Simulation summary

At the PET-MAD, harmonic, at constant volume, on a structure that the potential relaxed and DFT didn't level, LuRbO2 [R-3m, No. 166] (element: Lu) shows a MLIP harmonic CV(298 K) of 87.6 J/(mol K).
At the a learned potential, harmonic, at constant volume, on a structure that the potential relaxed and DFT didn't level, palladium hydride (PdH) [P3m1, No. 156] (element: H) shows a MLIP harmonic CV(298 K) of 34.6 J/(mol K).
According to a learned potential, harmonic, at constant volume, on a structure that the potential relaxed and DFT didn't, SnRh2 [Pnma, No. 62] (element: Sn) has a MLIP harmonic CV(298 K) of 71.1 J/(mol K).
At the a learned potential, harmonic, at constant volume, on a structure that the potential relaxed and DFT didn't level, ordered Cs3TeBr0.5Cl0.5 [P4mm, No. 99] shows a MLIP harmonic CV(298 K) of 123.5 J/(mol K).
According to a learned potential, harmonic, at constant volume, on a structure that the potential relaxed and DFT didn't, Ca2LiSiN3 [C2/c, No. 15] has a MLIP harmonic CV(298 K) of 127.4 J/(mol K).
According to a learned potential, harmonic, at constant volume, on a structure that the potential relaxed and DFT didn't, titanium nitride (TiN) [P6_3/mmc, No. 194] has a MLIP harmonic CV(298 K) of 36.0 J/(mol K). In the lab, TiN (rock-salt, Fm-3m) shows a heat capacity of 37.07 J/(mol K) (298 K).
According to a learned potential, harmonic, at constant volume, on a structure that the potential relaxed and DFT didn't, NBrO2F6 [C2/m] has a MLIP harmonic CV(298 K) of 198 J/(mol K).
According to a learned potential, harmonic, at constant volume, on a structure that the potential relaxed and DFT didn't, Cs2Ba2Mg3(CO3)6 [R-3] has a MLIP harmonic CV(298 K) of 499 J/(mol K).
According to a learned potential, harmonic, at constant volume, on a structure that the potential relaxed and DFT didn't, Ca3B2AsH9 [P2_1, No. 4] has a MLIP harmonic CV(298 K) of 192 J/(mol K).
According to a learned potential, harmonic, at constant volume, on a structure that the potential relaxed and DFT didn't, PbZnSrBa [F-43m, No. 216] (element: Sr) has a MLIP harmonic CV(298 K) of 98.4 J/(mol K).
At the a learned potential, harmonic, at constant volume, on a structure that the potential relaxed and DFT didn't level, Pd3AgO3 [Pmm2, No. 25] shows a MLIP harmonic CV(298 K) of 140.0 J/(mol K).
At the a learned potential, harmonic, at constant volume, on a structure that the potential relaxed and DFT didn't level, gamma-zinc phosphate (Zn3(PO4)2) [P2_1/c, No. 14] (element: Zn) shows a MLIP harmonic CV(298 K) of 217 J/(mol K). In experiments on Zn3(PO4)2 (phase not stated), the heat capacity is 234.1 J/(mol K) (298 K).
At the a learned potential, harmonic, at constant volume, on a structure that the potential relaxed and DFT didn't level, Zn2SrSb2 [P-3m1, No. 164] (element: Sr) shows a MLIP harmonic CV(298 K) of 121.0 J/(mol K).
At the PET-OMat, harmonic, at constant volume, on a structure that the potential relaxed and DFT didn't level, U2CeO6 [P-1, No. 2] shows a MLIP harmonic CV(298 K) of 189.9 J/(mol K).
According to PET-OMat, harmonic, at constant volume, on a structure that the potential relaxed and DFT didn't, CoSrGe2O6 [R3, No. 146] has a MLIP harmonic CV(298 K) of 193 J/(mol K).
At the a learned potential, harmonic, at constant volume, on a structure that the potential relaxed and DFT didn't level, YRbTe4 [P4/nbm, No. 125] (element: Rb) shows a MLIP harmonic CV(298 K) of 146.4 J/(mol K).
At the a learned potential, harmonic, at constant volume, on a structure that the potential relaxed and DFT didn't level, SnTa2 [Pnma, No. 62] (element: Sn) shows a MLIP harmonic CV(298 K) of 71.7 J/(mol K).
At the a learned potential, harmonic, at constant volume, on a structure that the potential relaxed and DFT didn't level, LiH3SO5 [R3] shows a MLIP harmonic CV(298 K) of 126 J/(mol K).
According to a learned potential, harmonic, at constant volume, on a structure that the potential relaxed and DFT didn't, NaYPt2As2 [P63/mmc] has a MLIP harmonic CV(298 K) of 143.4 J/(mol K).
According to a learned potential, harmonic, at constant volume, on a structure that the potential relaxed and DFT didn't, CdSb7As [P3m1, No. 156] has a MLIP harmonic CV(298 K) of 219.6 J/(mol K).
At the a learned potential, harmonic, at constant volume, on a structure that the potential relaxed and DFT didn't level, Ba(SCN)2 [C2/c] shows a MLIP harmonic CV(298 K) of 131.6 J/(mol K).
At the a learned potential, harmonic, at constant volume, on a structure that the potential relaxed and DFT didn't level, RbLa2CuTeS3 [Cmcm] (element: Cu) shows a MLIP harmonic CV(298 K) of 189.6 J/(mol K).
According to a learned potential, harmonic, at constant volume, on a structure that the potential relaxed and DFT didn't, HgAg2F4 [P4_32_12, No. 96] has a MLIP harmonic CV(298 K) of 161.7 J/(mol K).
According to a learned potential, harmonic, at constant volume, on a structure that the potential relaxed and DFT didn't, IrRuSb2 [P2_1/m, No. 11] (element: Sb) has a MLIP harmonic CV(298 K) of 94.8 J/(mol K).